Computed values

Calculations on GeF3 (R-3, #148) with HSE06 yield a theoretical band gap of 5.77 eV.